DFT results

When CaPd5Bi2 in I4/mmm is calculated with r2SCAN meta-GGA, the volume of the unit cell (16 atoms) is 308.0 Å³ and the volume per atom is 19.25 Å³.
We ran DFT (PBEsol) on CV₂ in P3̄m1, no. 164 and found that its volume of the conventional unit cell is 31.71 Å³ and its number of formula units Z is 1.
When WTiS3Se in P3m1 is calculated with GFN1-xTB (tight binding), the cell volume V (Z = 1) is 103.7 Å³.
When huntite-type GdFe₃B₄O₁₂ is calculated with r2SCAN+U, at 300 K with vibrations, the unit-cell volume (hexagonal axes, Z = 3) is 609.0 Å³.